Calculated properties

1. Sn5Te6 (R-3m), (10-11) surface, ending in Te over Sn, Te, Te, Sn, Te and Sn: r2SCAN+rVV10 E_vac − EF 4.9 eV
2. LaSnH (Cmcm), (111) surface: r²SCAN E_vac − EF 3.9 eV
3. Ga2Pd2ScBa (P-3m1), (0001) face, terminated by half a plane of Ba over PdGa: r²SCAN E_vac − EF 1.7 eV
4. AlCo3 (Fm-3m), (110) face, 7.9 Å thick film: DFT-LDA E_vac − EF 5.1 eV
5. W4Ta3B2 (Cmmm), (101) face: r²SCAN E_vac − EF 4.8 eV
6. γ′-Fe4N, (111) face, terminated by half a plane of N over 4 Fe: r²SCAN E_vac − EF 5.1 eV
7. IrVTi2 (Ama2), (011) face, terminated by half a plane of Ti over Ti2Ir: r²SCAN E_vac − EF 3.9 eV
8. Ba3RbO2 (Cmcm), (100) face: r²SCAN E_vac − EF 2.3 eV
9. GaNi6W (P4/mmm), (100) face, terminated by WNi2Ga over 4 Ni: r²SCAN E_vac − EF 4.8 eV
10. Pd2MgLa2 (P4/mbm), (100) face, terminated by half a plane of Mg over Pd: r²SCAN E_vac − EF 3.2 eV
11. Sc4SiTe3 (P2/c), (10-1) face, terminated by Sc over Sc2SiTe3: r²SCAN E_vac − EF 3.5 eV
12. V3Ti2C4 (C2/m), (001) face, 12.7 Å thick film: GGA-PBEsol E_vac − EF 3.1 eV
13. GaNiHf (P-62m), (11-21) face, terminated by NiGa over Hf: r²SCAN E_vac − EF 4.5 eV
14. BiGa2Te3 (Immm), (103) surface: RPBE E_vac − EF 4.5 eV
15. Mg2BaSi2 (I4/mmm), (100) face, 13.8 Å thick film: r2SCAN+SOC E_vac − EF 3.1 eV
16. Th3PtTe2 (C2/m), (001) face: r2SCAN+rVV10 E_vac − EF 4.2 eV